r2SCAN+rVV10 predicts that C₂₈H₃₄N₈O₈S₂ in P1̄ has an energy above the convex hull of 194 meV/atom, an E_coh of 4.79 eV/atom and a density of 1.49 g/cm³.
r2SCAN+rVV10 shifted to the HSE06 gap predicts that RbScCl₄ in Pbcn has a direct absorption onset at α = 1 μm⁻¹ of 5.70 eV, a computed E_onset − Eg of 0.10 eV, a direct absorption onset at α = 10 μm⁻¹ of 5.77 eV, a 589 nm absorption coefficient due to k-conserving transitions of 0.00 per μm and a η_max of an ideal 0.5 μm thick solar cell (direct transitions only) of 0.0 %.
r²SCAN predicts that Ca₂PdZn₅ in Cmcm has a D(EF) of 0.42 per eV per atom.
GGA-PBEsol gives Sn7WO16 in Immm a modulus of elasticity in shear of 85 GPa and a Young's modulus E of 221 GPa.
r2SCAN+rVV10 with HSE06 band edges predicts that P4/mmm CoPt(001) on F-43m TiPtGe(100) (remark: this method failed a lab check: a barrier's change between two metals on one substrate) has an n-type Schottky barrier of 0.95 eV and a p-type Schottky barrier of 0.56 eV.
GGA-PBEsol predicts that Ti₄Co₃Pd(112̄0) in R3̄m (10.6 Å film) has a surface energy per unit area of 1.83 J m⁻².
r2SCAN+U predicts that Cs₂AcPu₃O₁₂ in C2/m has a mean atomic volume of 17.8 A^3/atom.
r2SCAN, from the Fermi surface gives Cu₄CdSn in P6₃mc a ⟨ωp⟩ of 5.35 eV.
r²SCAN predicts that K2AlF5 in P4/mmm has an energy above the convex hull of 10 meV/atom, an E_coh of 4.73 eV/atom and a density of 2.59 g/cm³. As measured, K2AlF5 (K2AlF5-3, orthorhombic Pbcn) has a density of 2.97 g/cm³ (single crystal, 293 K, X-ray density, single-crystal X-ray diffraction).
r2SCAN+rVV10 with HSE06 band edges predicts that Cmc21 ZrGeTe4(010) on F-43m GaAs(110) has a valence-band edge of the film above that of the substrate of -0.0660 eV and a conduction-band edge of the film above that of the substrate of -0.734 eV.
r2SCAN + SOC predicts that BaCa₃Si₁₀O₆N₁₂ in P1 has a valence-band spin splitting Δv of 0.00 meV and a spin-orbit-induced spin splitting in the conduction band of 0.00 meV.
r2SCAN+rVV10 gives I41md NbP(101) on C2/m SrBi2O4(100) a minimum interfacial distance of 1.81 angstrom and an interfacial dipole of 1.86 eV.
r2SCAN+rVV10 predicts that a film of Ag(100) [Fm3̄m] on Cu₂ZnSiTe₄(001) [I4̄2m] (remark: this method failed a lab check: work of separation) has a work of separation of 1.04 J m⁻².
r²SCAN predicts that HfZrNi₄Ga₂ in P6̄m2 has a L* of 72, a CIELAB a* of -3, a color parameter b* of -3 and a chroma C* of 5.
r2SCAN+U gives Cs₆Ni₅F₁₆ in Cmce an electron DOS effective mass of 19 m_0, an electron effective density of states (Nc) at 300 K of 2.1e+21 cm⁻³, a splitting between the lowest CB and the next like-spin CB of 0.01 eV, a m*_DOS,h of 15 m_0, an effective valence band density of states (300 K) of 1.4e+21 cm⁻³ and an energy separation to the next valence band of the same spin of 0.00 eV.
r2SCAN+rVV10 shifted to the HSE06 gap gives C₁₂H₁₃NO₆ in P1̄ a long-wavelength limit of the optical refractive index n∞ of 1.72, a high-frequency dielectric constant ε∞ of 2.97, a n(589 nm) of 1.77, a double refraction at long wavelengths of 0.387, a birefringence (λ = 589 nm) of 0.435 and an Abbe no. of 21.
HSE predicts that C₂H₅ClZn in Pbca has a computed band gap energy Eg of the free-standing monolayer of 4.96 eV.
r²SCAN predicts that ZnCdGeSe₄ in I4̄ has an ε(0) of 9.6.
r2SCAN+rVV10 gives a film of GaF₃(011̄2) [R3̄c] on K₂Pt(111) [Fm3̄m] a work of separation of 0.41 J m⁻², a minimum interfacial distance of 2.64 angstrom and an interfacial dipole of 3.08 eV.
HSE predicts that RbCoAsO₄ in R3̄ has a highest Co on-site moment magnitude within atom-centered spheres of 2.64 Bohr magnetons.
r2SCAN + SOC predicts that Ba₅Bi₂O₂ in C2/m (remark: The undoped crystal's own electrons and holes change the coefficient by 10 μV/K or more up to 10¹⁹ per cm³ at 900 K, and the second set's often at heavier doping and lower temperature too. Those values hang on the gap, and on giving electrons and holes the same relaxation time. r2SCAN usually makes a gap too narrow. HSE06 gives these bands a gap of 1.11 eV) has an intrinsic conductivity per unit relaxation time (σ/τ) at T = 600 K of 0.00077 ×10¹⁸ per Ω m s and an intrinsic conductivity per unit relaxation time (σ/τ) at T = 900 K of 0.030 ×10¹⁸ per Ω m s.
r²SCAN gives LaIr₂Al₁₀ in Cmcm a computed band gap including spin-orbit coupling of 0.00 eV.
r2SCAN+rVV10 predicts that Ru₂I₅Cl in Amm2 has a reflectivity for light of wavelength 450 nm of 28 %, a reflectivity for light of wavelength 550 nm of 33 %, a reflectivity for light of wavelength 633 nm of 30 % and a reflectivity for light of wavelength 650 nm of 30 %.
r2SCAN+U shifted to the HSE06 gap predicts that Ag₃Cr(PO₄)₂ in C2/m has a long-wavelength limit of the optical refractive index n∞ of 1.93, a high-frequency dielectric constant ε∞ of 3.74, a n(589 nm) of 1.97, a double refraction at long wavelengths of 0.025, a birefringence (λ = 589 nm) of 0.030 and an Abbe no. of 31.
r2SCAN+rVV10 predicts that a film of HfO₂(100) [P4₂/nmc] on MgPdF₆(011̄2) [R3̄] has a work of separation of 0.68 J m⁻², a minimum interfacial distance of 2.09 angstrom and an interfacial dipole of -1.21 eV.
DD-RSH-CAM predicts that the Ir_{Ti} defect in rutile TiO₂ (remark: further charges may be stable) has a trap level Et − Ev (3+/2+) of 0.66 eV, a trap depth Ec − Et (3+/2+) of 3.41 eV, a trap level Et − Ev (2+/+) of 1.06 eV, a trap depth Ec − Et (2+/+) of 3.01 eV, a trap level Et − Ev (+/0) of 1.60 eV and a trap depth Ec − Et (+/0) of 2.47 eV.
r²SCAN gives apatite-type Sr₅V₃O₁₂Br (at 300 K) a phonon thermal conductivity for a grain size of 100 nm of 0.90 W m-1 K-1 and a constant-volume volumetric heat capacity ρc_v of 2.02 MJ/(m³ K).
DD-RSH-CAM predicts that the Hᵢ defect in Ga₇BN₈ in Cm has a trap level Et − Ev (+/-) of 3.15 eV and a trap depth Ec − Et (+/-) of 0.69 eV.
r²SCAN predicts that Co₃Al in Fm3̄m has a σ_abs/V for a small spherical nanoparticle in water at λ = 400–700 nm of 21 μm²/μm³ and a σ_abs/V for a small spherical nanoparticle in water at λ = 700–1350 nm of 4.3 μm²/μm³.
r²SCAN gives antifluorite Mg₂Si (-1% biaxial strain in the (111) plane) a min. optical phonon freq. at Γ (imag. as negative) of 269.5 cm^-1.
r²SCAN predicts that Nb₂NiRuSn₂ in I4̄2d (remark: without LO-TO splitting) has a top zone-centre optical mode of 248 cm^-1.
r2SCAN+rVV10 gives Ba₂SiS₄ in Pnma an energy above the convex hull of 0.0 meV/atom, an E_coh of 5.00 eV/atom and a density of 3.94 g/cm³. When Ba2SiS4 (Pnma) is measured, the density is 3.936 g/cm³ (orthorhombic, single crystal, X-ray density).